Simulation summary

formula & symmetry & system & functional & remark & result \\
\hline
monoclinic ZrO2 & P21/c & N on O's site next to N on O's site & r²SCAN & - & trap level E$_t$ − E$_v$ (+4/+3) 0.84 eV; trap level E$_t$ − E$_v$ (+3/+2) 1.59 eV; trap level E$_t$ − E$_v$ (+2/+1) 1.89 eV; trap level E$_t$ − E$_v$ (+1/−2) 1.91 eV \\
Na$_2$PdTe$_2$ & Cmc2$_1$ & - & r²SCAN+rVV10 shifted to the HSE06 gap & - & refractive index for 589 nm light polarised parallel to the a-axis 4.47; n (E ∥ b, λ = 589 nm) 3.14; n (E ∥ c, λ = 589 nm) 3.57 \\
Tl$_2$Cr$_2$TiSe$_6$ & C2/m & - & r²SCAN+rVV10 & - & conduction-band effective mass 1.70 m_e \\
Ba3CrO6 & Cmc21 & neutral Cr vacancy, Cr-rich & r²SCAN & - & variation of the total magnetic moment 0.0 μ_B \\
NaBrF$_2$ & P6$_3$/mmc & - & LDA & - & lowest zone-center optical phonon frequency (negative if imaginary) -49.02 cm⁻¹ \\
Cu8Pt(BC4N4)7(CN)4 & P-42m & - & r²SCAN & - & density 2.11 g/cm³; E$_{hull}$ (compound itself excluded from the hull) 501 meV per atom; cohesive energy per atom 5.72 eV per atom; DOS at E$_F$ 0.25 per eV per atom \\
Sr$_4$Ru$_4$O$_{11}$ & P1 & - & r²SCAN & - & Sr phonon band center 128 cm⁻¹; Ru phonon band center 227 cm⁻¹; O phonon band center 375 cm⁻¹ \\
CsVI$_3$ & P6$_3$/mmc & - & r²SCAN+U+rVV10 & - & formation energy -1.21 eV per atom \\
cuprite (Cu$_2$O) & - & (Cl$_\text{O}$–Zn$_\text{Cu}$) defect complex & HSE & the host may rearrange around Cl_O–Zn_Cu(-1); the host may rearrange around Cl_O–Zn_Cu(-2) & trap level E$_t$ − E$_v$ (−1/−2) 1.99 eV; trap depth E$_c$ − E$_t$ (−1/−2) 0.04 eV \\
Ba$_2$Cu$_{12}$Zn$_5$ & R$\bar{3}$m & - & r²SCAN & - & ρλ figure of merit along the worst transport axis 14.5 ×10⁻¹⁶ Ω m² \\
CaZn3Sb3 & P63/m & - & r²SCAN+rVV10 & - & Ca-site V$_{zz}$ -0.99 ×10²¹ V/m²; η$_Q$(Ca) 0.00; Ca NQCC (absolute value) 0.974 MHz; frequency of the uppermost Ca NQR line 0.209 MHz; Zn-site V$_{zz}$ -1.05 ×10²¹ V/m²; η$_Q$(Zn) 0.44 \\
Tl2In3Cl2Br3 & Cm & - & PET-MAD-S 1.6 (machine-learned potential) & - & volume per atom 34.8 Å³/atom \\
BaAu$_2$SnGe & P4/nmm & - & r²SCAN & - & R(450 nm) 45 %; R(550 nm) 54 %; R(633 nm) 54 %; R(650 nm) 54 % \\
TlCu18In8Ga9O36 & P-3m1 & (10-10) surface & r²SCAN & - & surface IP 4.97 eV \\
ordered In$_{0.25}$Ga$_{0.75}$Te$_{0.75}$Se$_{0.25}$ & P3m1 & -0.75% (0001) biaxial strain & PET-OMat-S+D3(BJ) (machine-learned potential) & - & lowest zone-center optical phonon frequency (negative if imaginary) 19.47 cm⁻¹ \\
SrAlSi$_5$O$_2$N$_7$ & P1 & - & r²SCAN & - & aluminum 3p occupation number per atom 0.8; occupied Al 3p band center relative to the valence band maximum -4.10 eV; silicon 3p occupation number per atom 1.1; occupied Si 3p band center relative to the valence band maximum -5.02 eV; oxygen 2p occupation number per atom 5.2; occupied O 2p band center relative to the valence band maximum -4.33 eV \\
Mg$_2$CoNb$_2$O$_8$ & C2/c & - & r²SCAN+U & - & conduction-band effective mass 3.80 m_e \\
Cu$_2$ZnSnTe$_2$Se$_2$ & C2 & - & GW (G₀W₀@HSE06) & - & quasiparticle residue at the top of the valence band 0.74; renormalisation factor Z at the conduction-band minimum 0.77 \\
K$_2$PtBr$_4$ & P4/mmm & - & HSE & - & theoretical band-gap energy 2.75 eV \\
In3Sn2 & Immm & - & r²SCAN & - & CIELAB lightness 94; CIELAB red-green coordinate a* 0.00; CIELAB yellow-blue coordinate b* -2; CIE 1976 a,b chroma 2 \\
Ag$_2$HgGeS$_4$ & I$\bar{4}$2m & point defect Li$_\text{Hg}$ & r²SCAN with HSE06 band edges & - & acceptor ionization energy (0/−1) 0.05 eV; trap depth E$_c$ − E$_t$ (0/−1) 1.18 eV \\
Mo$_2$Ni$_5$Ir$_2$ & P$\bar{1}$ & - & r²SCAN & - & absorption cross section per unit volume of a small sphere in water from 400 to 700 nm 7.7 μm²/μm³; absorption cross section per unit volume of a small sphere in water from 700 to 1350 nm 2.9 μm²/μm³ \\
Cu$_2$NiPS$_4$ & I$\bar{4}$ & - & r²SCAN & - & occupied S 3p band center relative to the valence band maximum -5.02 eV \\
Sc$_4$AgGaAl$_2$ & R$\bar{3}$m & (11$\bar{2}$0) surface plane, top layer Sc$_4$AgGaAl$_2$, then Sc$_4$AgGaAl$_2$ & r²SCAN & - & isotropic surface stress f (tensile positive) 1.4 N/m \\
Ag$_2$ZnSiO$_4$ & I$\bar{4}$ & (100) surface plane, top layer O, then O and Ag$_2$ZnSi & r²SCAN & - & γ$_{surf}$ 0.91 J m⁻² \\
MnPaO3 & R-3c & - & r²SCAN+U & - & μ_Mn 3.98 μ_B; μ_Pa -0.72 μ_B; μ_O 0.07 μ_B \\
β-MnTe$_2$O$_5$ & - & - & r²SCAN+U & - & elastic tensor component C$_{11}$ 96.2 GPa; elastic tensor component C$_{12}$ 34.0 GPa; elastic tensor component C$_{13}$ 54.8 GPa; elastic tensor component C$_{22}$ 103 GPa; elastic tensor component C$_{23}$ 38.1 GPa; elastic tensor component C$_{33}$ 83.0 GPa \\
BaCuInSe3 & Cmcm & - & r²SCAN+rVV10 & without LO-TO splitting & ω$_{max}$(Γ) 187 cm⁻¹ \\
Re(0001)/rhombohedral perovskite-type LaAlO$_3$(10$\bar{1}$0) interface & - & - & r²SCAN+rVV10 & this method failed a lab check: a work of adhesion's change between two substrates & W$_{sep}$ 1.18 J m⁻²; W$_{adh}$ (upper limit 2 × metal surface energy) 1.18 J m⁻²; contact angle 129 degrees \\
ScPd4Sb & C2/m & - & r²SCAN & - & elastic tensor component C$_{46}$ -11.3 GPa \\
W$_3$Si$_4$ & I4/mmm & under +3.38% shear between [110] and [001] & GGA-PBEsol & - & DOS within ~0.2 eV of E$_F$ 0.168 states/eV per atom; energy relative to the unstrained structure 10.86 meV per atom; shearing stress 7.536 GPa \\
TaRu & Pmmn & same cell size and shape as MoRu & TM & - & DOS within ~0.2 eV of E$_F$ 1.176 states/eV per atom; average Fermi velocity 3.699 10⁵ m/s \\